GFN1-xTB (tight binding) predicts that rhombohedral In₄N₃P (R3m) has a conventional cell volume (hexagonal axes, Z = 3) of 469.8 Å³.

rev-vdW-DF2 gives tetragonal AuIn₂SbTe₂ (I4̄m2) a unit cell volume (12 atoms) of 423.5 Å³.